{"formula": "Be2TeSe", "sg": "I-42d", "xc": "r2SCAN + spin-orbit coupling", "VB split-off energy [eV]": 0.70, "spin splitting of the valence band [meV]": 0.00, "α (VB spin splitting) [eV Å]": 0.06, "energy separation of the spin-split conduction bands [meV]": 0.00}
{"formula": "Nowotny–Juza LiMgAs", "xc": "r2SCAN + spin-orbit coupling", "VB split-off energy [eV]": 0.27, "spin splitting of the valence band [meV]": 0.00, "energy separation of the spin-split conduction bands [meV]": 0.00}